First-principles data

PBE gives TaMoOs4Ga2 (space group P4/mmm) a unit cell volume (8 atoms) of 119.7 Å³.
HSE06 predicts that Sc6Cu2Ga3Sn (space group I4mm) has a cell volume of 455.7 Å³ and a number of formula units Z of 2.
HSEsol+SOC gives CuPd2In3 (space group P4/mmm) a conventional cell volume (Z = 1) of 100.5 Å³ and a volume per atom of 16.74 Å³.
EAM (force field) gives Ta4AgAu (space group P1) (remark: doubtful: it relaxed to a cell whose proportions differ from the given one's by over 8%) a volume of the unit cell (6 atoms) of 109.9 Å³ and a volume per atom of 18.31 Å³.
MACE-MPA-0+D3(BJ) (machine-learned potential) gives Na2BiSbO6 (space group R3) a cell volume V (hexagonal axes) of 409.1 Å³, a number of atoms in the cell of 30 and a volume per atom of 13.64 Å³.
optB88-vdW predicts that Hf2SO (space group P-6m2) has a volume of the conventional unit cell of 58.27 Å³ and a number of atoms in the cell of 4.
SevenNet-l3i5 (machine-learned potential) predicts that MnRh2Se4 (space group C2/m) has a volume of the unit cell (14 atoms) of 287.4 Å³.
r2SCAN predicts that Ba2SrCa (space group F-43m) has a unit cell volume of 898.8 Å³ and a number of formula units Z of 4.
r2SCAN gives AlB2-type NbB2 (space group P6/mmm) a cell volume (Z = 1) of 27.69 Å³.
r²SCAN+rVV10 gives ordered CdSe0.75S0.25 (space group P-43m) a unit cell volume (8 atoms) of 220.2 Å³ and a volume per atom of 27.52 Å³.
r²SCAN+SOC predicts that NbZr5C6 (space group P-3m1) has a unit cell volume (Z = 1) of 152.8 Å³ and a volume per atom of 12.73 Å³.
PET-OMat-S+D3(BJ) (machine-learned potential) predicts that Na2SrI4 (space group C2/m) has a unit cell volume of 538.7 Å³, a number of formula units Z of 2 and a volume per atom of 38.48 Å³.